Simulation summary

Mg2IrPd (P4/mmm) by r2SCAN -> magnitude of e²qQ/h at the Pd site 62.8 MHz, highest pure quadrupole resonance frequency of palladium 18.8 MHz
Sc3PtAl3Si2 (P-62m) by r2SCAN -> magnitude of e²qQ/h at the Al site 5.32 MHz, highest pure quadrupole resonance frequency of aluminum 1.51 MHz, Vzz(Si) -2.31 ×10²¹ V/m², EFG asymmetry parameter η at the Si site 0.00
TbScGe (I4/mmm) by r2SCAN -> magnitude of e²qQ/h at the Ge site 4.58 MHz, highest pure quadrupole resonance frequency of germanium 0.763 MHz
tetragonal ZnRh₄Ca₂Sb₃ (P4̄m2) by r2SCAN -> magnitude of e²qQ/h at the Zn site 3.22 MHz, highest pure quadrupole resonance frequency of zinc 0.966 MHz
orthorhombic NiEuGe₂ (Cmcm) by r2SCAN -> magnitude of e²qQ/h at the Ni site 7.35 MHz, highest pure quadrupole resonance frequency of nickel 4.18 MHz
monoclinic PuNaRbS₃ (P2₁/m) by r2SCAN+rVV10 -> magnitude of e²qQ/h at the Na site 2.05 MHz, highest pure quadrupole resonance frequency of sodium 1.04 MHz
trigonal VBiKCl₆ (P3̄1c) by r2SCAN+U+rVV10 -> magnitude of e²qQ/h at the Bi site 64.2 MHz, highest pure quadrupole resonance frequency of bismuth 10.7 MHz, Vzz(V) 0.109 ×10²¹ V/m², EFG asymmetry parameter η at the V site 0.00, magnitude of e²qQ/h at the V site 0.137 MHz, highest pure quadrupole resonance frequency of vanadium 0.029 MHz
rhombohedral In₃PbTl₃Br₈ (R3̄m) by r2SCAN+rVV10 -> magnitude of e²qQ/h at the In site 25.7 MHz, highest pure quadrupole resonance frequency of indium 4.18 MHz
Tl2BiInI6 (R3) by r2SCAN+rVV10 -> magnitude of e²qQ/h at the In site 15.3 MHz, highest pure quadrupole resonance frequency of indium 2.56 MHz
CsBiBrF3 (C2/m) by r2SCAN -> magnitude of e²qQ/h at the Bi site 406 MHz, highest pure quadrupole resonance frequency of bismuth 63.1 MHz, Vzz(Br) 8.02 ×10²¹ V/m², EFG asymmetry parameter η at the Br site 0.14, magnitude of e²qQ/h at the Br site 59.8 MHz, highest pure quadrupole resonance frequency of bromine 30.0 MHz
C4H8BrNO2 (P212121) by r2SCAN+rVV10 -> magnitude of e²qQ/h at the Br site 40.7 MHz, highest pure quadrupole resonance frequency of bromine 22.5 MHz
orthorhombic BiInCa (Pnma) by r2SCAN+rVV10 -> magnitude of e²qQ/h at the In site 204 MHz, highest pure quadrupole resonance frequency of indium 33.0 MHz, Vzz(Bi) 49.8 ×10²¹ V/m², EFG asymmetry parameter η at the Bi site 0.50, magnitude of e²qQ/h at the Bi site 508 MHz, highest pure quadrupole resonance frequency of bismuth 83.0 MHz
monoclinic Pt₈Mn₂Ta (C2/m) by r2SCAN -> magnitude of e²qQ/h at the Mn site 10.3 MHz, highest pure quadrupole resonance frequency of manganese 2.85 MHz
rhombohedral Al₂Ag₄MgLa (R3̄m) by r2SCAN -> magnitude of e²qQ/h at the Mg site 1.26 MHz, highest pure quadrupole resonance frequency of magnesium 0.377 MHz, Vzz(Al) 0.65 ×10²¹ V/m², EFG asymmetry parameter η at the Al site 0.00, magnitude of e²qQ/h at the Al site 2.30 MHz, highest pure quadrupole resonance frequency of aluminum 0.691 MHz
ScZrPt2Sn2 (R3m) by r2SCAN -> magnitude of e²qQ/h at the Zr site 3.77 MHz, highest pure quadrupole resonance frequency of zirconium 1.13 MHz
tetragonal Rh₄MgLa₂Ge₃ (P4̄m2) by r2SCAN -> magnitude of e²qQ/h at the Mg site 1.30 MHz, highest pure quadrupole resonance frequency of magnesium 0.389 MHz
orthorhombic NH₄BePO₄ (Pna2₁) by r2SCAN -> magnitude of e²qQ/h at the Be site 0.146 MHz, highest pure quadrupole resonance frequency of beryllium 0.074 MHz, Vzz(P) -0.77 ×10²¹ V/m², EFG asymmetry parameter η at the P site 0.78
orthorhombic Zr₂HfSc₃ (Pmmn) by r2SCAN -> magnitude of e²qQ/h at the Zr site 15.9 MHz, highest pure quadrupole resonance frequency of zirconium 4.44 MHz
hexagonal PdBa (P6₃/mmc) by r2SCAN -> magnitude of e²qQ/h at the Pd site 246 MHz, highest pure quadrupole resonance frequency of palladium 73.9 MHz
Ni2HfGeO6 (R3) by r2SCAN+U -> magnitude of e²qQ/h at the Ge site 6.83 MHz, highest pure quadrupole resonance frequency of germanium 1.14 MHz
trigonal HfNaCsBr₆ (P3̄1c) by r2SCAN+rVV10 -> magnitude of e²qQ/h at the Na site 0.437 MHz, highest pure quadrupole resonance frequency of sodium 0.219 MHz, Vzz(Hf) -1.57 ×10²¹ V/m², EFG asymmetry parameter η at the Hf site 0.00, magnitude of e²qQ/h at the Hf site 128 MHz, highest pure quadrupole resonance frequency of hafnium 27.3 MHz
orthorhombic AlGa₂Ca₈ (Immm) by r2SCAN -> magnitude of e²qQ/h at the Al site 1.76 MHz, highest pure quadrupole resonance frequency of aluminum 0.498 MHz
orthorhombic Ga₂MgBaSi (Imm2) by r2SCAN -> magnitude of e²qQ/h at the Mg site 4.72 MHz, highest pure quadrupole resonance frequency of magnesium 1.41 MHz, Vzz(Si) -4.97 ×10²¹ V/m², EFG asymmetry parameter η at the Si site 0.34
hexagonal TaRbTe₃ (P6₃/mmc) by r2SCAN+rVV10 -> magnitude of e²qQ/h at the Ta site 1127 MHz, highest pure quadrupole resonance frequency of tantalum 242 MHz, Vzz(Te) 13.2 ×10²¹ V/m², EFG asymmetry parameter η at the Te site 1
orthorhombic NH₄BF₄ by r2SCAN+rVV10 -> magnitude of e²qQ/h at the B site 0.024 MHz, highest pure quadrupole resonance frequency of boron 0.012 MHz
orthorhombic In₂NiZr (Cmcm) by r2SCAN -> magnitude of e²qQ/h at the Ni site 10.2 MHz, highest pure quadrupole resonance frequency of nickel 5.85 MHz, Vzz(In) 8.24 ×10²¹ V/m², EFG asymmetry parameter η at the In site 0.12, magnitude of e²qQ/h at the In site 154 MHz, highest pure quadrupole resonance frequency of indium 25.6 MHz
monoclinic BiMnO₅P (P2₁/c) by r2SCAN+U -> magnitude of e²qQ/h at the Mn site 22.1 MHz, highest pure quadrupole resonance frequency of manganese 5.90 MHz, Vzz(P) -0.74 ×10²¹ V/m², EFG asymmetry parameter η at the P site 0.26
rhombohedral Fe₉Nb₂Zr (R3̄m) by r2SCAN -> magnitude of e²qQ/h at the Nb site 15.7 MHz, highest pure quadrupole resonance frequency of niobium 2.62 MHz
C12H6F6N2O (C2/c) by r2SCAN+rVV10 -> magnitude of e²qQ/h at the N site 4.53 MHz, highest pure quadrupole resonance frequency of nitrogen 3.53 MHz
orthorhombic NaKP₃ (Fmmm) by r2SCAN -> magnitude of e²qQ/h at the Na site 1.68 MHz, highest pure quadrupole resonance frequency of sodium 0.843 MHz
orthorhombic HgCu₂GeTe₂Se₂ (Fmm2) by r2SCAN+rVV10 -> magnitude of e²qQ/h at the Ge site 6.29 MHz, highest pure quadrupole resonance frequency of germanium 1.02 MHz, Vzz(Te) 40.0 ×10²¹ V/m², EFG asymmetry parameter η at the Te site 0.86, Vzz(Se) 25.9 ×10²¹ V/m², EFG asymmetry parameter η at the Se site 0.23
SrCaPtZn (Amm2) by r2SCAN -> magnitude of e²qQ/h at the Ca site 1.90 MHz, highest pure quadrupole resonance frequency of calcium 0.378 MHz, Vzz(Zn) 6.75 ×10²¹ V/m², EFG asymmetry parameter η at the Zn site 0.49, magnitude of e²qQ/h at the Zn site 19.9 MHz, highest pure quadrupole resonance frequency of zinc 5.72 MHz